DFT-r2SCAN gives K₂LiCu₃F₁₂ (C2, No. 5) a formation energy per atom of -2.2 eV/atom.

r2SCAN+U predicts that Cs₂AgPuBr₆ (C2/m, No. 12) has a formation energy relative to the convex hull of 0.0 meV per atom and a theoretical density of 4.94 g/cm^3.

DFT-r2SCAN predicts that Mn₂CoInN (P4/mmm, No. 123) has a reflectivity (450 nm) of 44 %, a reflectivity (550 nm) of 46 %, a reflectivity (633 nm) of 48 % and a reflectivity (650 nm) of 49 %.

DFT-r2SCAN gives TiTaMnCo (P4mm, No. 99) a Ti 3d PDOS at EF (states/eV/Ti atom) of 0.64, a Ta 5d PDOS at EF (states/eV/Ta atom) of 0.58, a Mn 3d PDOS at EF (states/eV/Mn atom) of 0.41 and a Co 3d PDOS at EF (states/eV/Co atom) of 0.32.

PBE0 gives the hafnium–yttrium complex (HfGe–YGe) in α-quartz GeO₂ (remark: Hf_Ge–Y_Ge(0) is lower with its parts further apart; Hf_Ge–Y_Ge(-1) is lower with its parts further apart) a (0/-) defect level above the top of the valence band of 2.59 eV.

HSE06+SOC gives p-type conduction in Ta₁₂WO₃₃ (C2, No. 5) (remark: The holes are so heavy that they may hop rather than move in bands, which the calculation assumes) a Seebeck coefficient (1e+18 cm⁻³ doping, 300 K) of 700 μV/K, a Seebeck coefficient (1e+19 cm⁻³ doping, 300 K) of 501 μV/K, a Seebeck coefficient (1e+20 cm⁻³ doping, 300 K) of 302 μV/K and a Seebeck coefficient (1e+21 cm⁻³ doping, 300 K) of 76 μV/K.

DFT-r2SCAN predicts that Nb₅Fe (P4/mmm, No. 123) has a density of states within about 0.4 eV of the Fermi energy of 1.001 states/eV per atom, a spin polarization near EF of 7.13 % and a largest on-site spin moment of 2.054 μB.

rSCAN predicts that BaCaAg₂As₂ (P3̄m1, No. 164) has a calculated direct band gap of 0.179 eV.